wurtz-kesterite Li2CoSnS4 | PBEsol+DMFT | maximum PM-phase persistent d-shell moment 2.810 μ_B | largest unscreened (instantaneous) d-shell local moment 2.853 μ_B
Mn3Si4(001) in #139, 9.2 Å film | PBEsol+DMFT | maximum PM-phase persistent d-shell moment 0.381 μ_B | largest unscreened (instantaneous) d-shell local moment 1.839 μ_B | QP mass enhancement 1.390
Sr3NiSb2O9 in #164 | PBEsol+DMFT | maximum PM-phase persistent d-shell moment 1.838 μ_B | largest unscreened (instantaneous) d-shell local moment 1.883 μ_B
Nb2W(001) in #139, 14.6 Å film | PBEsol+DMFT | maximum PM-phase persistent d-shell moment 0.244 μ_B | largest unscreened (instantaneous) d-shell local moment 1.786 μ_B | QP mass enhancement 1.110
TaFe2Pb3O9 in P-3m1, neutral Fe vacancy, 30-atom cell | PBEsol+DMFT | maximum PM-phase persistent d-shell moment 4.503 μ_B | largest unscreened (instantaneous) d-shell local moment 4.555 μ_B
B20 CoSi in #198, Au incorporated on the Si sublattice (Au_Si), 1 in 16 | PBEsol+DMFT | maximum PM-phase persistent d-shell moment 0.170 μ_B | largest unscreened (instantaneous) d-shell local moment 1.305 μ_B
Ti2MnSe4S2 in C2/m | PBEsol+DMFT | maximum PM-phase persistent d-shell moment 3.019 μ_B | largest unscreened (instantaneous) d-shell local moment 3.274 μ_B
Pd5Cu4 in I4/mmm | PBEsol+DMFT | maximum PM-phase persistent d-shell moment 0.034 μ_B | largest unscreened (instantaneous) d-shell local moment 0.617 μ_B | QP mass enhancement 1.043